Simulation summary

| Compound | Space group | Case | Functional | Remark | Result | experimental value |
|---|---|---|---|---|---|---|
| Sc2Ru3Sn | Cmmm, orthorhombic | - | r²SCAN | - | Sn 5p orbital occupancy per atom 2.7; centre of gravity of the occupied Sn 5p states with respect to the Fermi energy -3.61 eV | - |
| Ta3B2 | P4/mbm, tetragonal | - | r²SCAN | - | crystal density 14.92 g/cm3; decomposition energy (negative if stable) -32 meV per atom; energy of cohesion 7.99 eV per atom; D(EF) 0.24 per eV per atom | density = 15 g/cm³ (X-ray) |
| Si3B22C4 | P1, triclinic | - | r²SCAN | - | modulus of rigidity (G) 193 GPa; Young's modulus (Y) 447 GPa | - |
| PKU-5 (Al4B6O15) | - | - | r²SCAN | - | mean atomic volume 9.8 Å³ per atom | - |
| Cmcm YSi(010) on P4/mmm NbRu(111), fit 2 | - | - | r²SCAN+rVV10 | - | ideal work of separation (W_sep) 3.45 J m-2; shortest distance across the interface 2.45 Å; contact potential difference (CPD) -1.95 eV | - |
| CrB-type NiB(111)/cubic CdF2(110) stack | - | - | r²SCAN+rVV10 with HSE06 band edges | this method failed a lab check: a barrier's change between two metals on one substrate | Schottky barrier Φn 0.786 eV; Schottky barrier Φp 4.44 eV | - |
| ordered Sn0.375Si0.125Ge0.5 | Cm, monoclinic | -1.5% [001] uniaxial strain | PBEsol | - | mean atomic volume 26.6 Å³ per atom | - |
| Li4BiScO6 | C2 | - | r²SCAN | - | CBM effective mass 0.77 m₀ | - |
| Cs5AsS4Cl2 | Amm2, orthorhombic | - | r²SCAN+rVV10 | - | conduction-band density-of-states effective mass 2.3 m₀; 300 K effective density of conduction-band states NC 8.6e+19 cm⁻³; ΔE to next CB 1.47 eV; effective hole mass 4.8 m₀; hole DOS mass mdh 13 m₀; valence-band effective DOS at room temperature 1.2e+21 cm⁻³ | - |
| TaMnP | P-62m, hexagonal | - | r²SCAN | - | magnetic moment 0.24 Bohr magnetons per atom | - |
| MnPtAl | P63/mmc | - | r²SCAN with spin–orbit coupling | - | spin magnetization μ₀M 1.04 T | - |
| RaSrPdO2F2 | I4mm | - | r²SCAN | - | 450 nm reflectance 16 %; 550 nm reflectance 12 %; 633 nm reflectance 10 %; 650 nm reflectance 10 % | - |
| HfFe2B2 | I4/mmm, tetragonal | - | r²SCAN | - | elastic constant C11 358 GPa; elastic constant C12 254 GPa; elastic constant C13 98.5 GPa; elastic constant C33 465 GPa; elastic constant C44 169 GPa; elastic constant C66 245 GPa | - |
| wurtzite-stannite Cu2ZnSiS4 | - | N-for-S substitution (N_S), Wyckoff position 2a (0, 0.68, 0.34) | r²SCAN with HSE06 band edges | further charges may be stable | 0–0 transition energy for electron capture starting from charge state 0 1.97 eV; Franck-Condon shift dFC for capture of an electron by a center of charge 0 0.19 eV; mean energy of the phonons coupled to electron capture by a center of charge 0 56 meV; S (Huang–Rhys, lower bound) for e⁻ capture at q = 0 3.3; classical CC-diagram barrier to nonradiative electron trapping by a defect of charge 0 4.28 eV; luminescence band maximum for radiative capture of an electron by the defect with charge 0 1.78 eV | - |
| C9H16ClCuNO8 | P-1, triclinic | - | r²SCAN+rVV10 | - | elastic constant C45 0.6 GPa; elastic constant C46 0.0 GPa; elastic constant C56 -0.7 GPa | - |
| Y4NiS3 | R-3m, rhombohedral | - | r²SCAN | the magnetic order is undecided | maximum magnetic moment on an individual atom 0.05 μB; magnetization 0.03 T; magnitude of the spin polarization at the Fermi level 0.00 % | - |
| AcScRuO6 | P312, trigonal | - | r²SCAN | - | theoretical band gap Eg of the nonmetallic spin channel 1.51 eV | - |
| InGa3Sb3As | P63mc | - | r²SCAN+rVV10 | - | crystal density 5.60 g/cm3; decomposition energy (negative if stable) 53 meV per atom; energy of cohesion 3.11 eV per atom | - |
| FrMnFeF6 | Imma, orthorhombic | - | r²SCAN+U | - | theoretical minimum direct energy gap 0.88 eV; theoretical E_gap with SO coupling 0.87 eV | - |
| Sm2TmIn3Se6 | C2/m, monoclinic | - | HSE06 | 4f levels left out | theoretical VBM–CBM gap 1.07 eV | - |
| Li2MnV3O8 | R3 | (0001) surface | r²SCAN | may be polar | γ_surf 0.83 J m-2 | - |
| LaSnO(201) slab | P4/nmm, tetragonal | - | r²SCAN | - | γ_surf 0.71 J m-2 | - |
| BeAlB(111) slab | F-43m, cubic | - | r²SCAN | - | γ_surf 1.62 J m-2 | - |
| ordered Ta0.5Nb0.5Rh3 | P4/mmm, tetragonal | - | PET-OMAD-S (machine-learned potential) | - | mean atomic volume 14.2 Å³ per atom | - |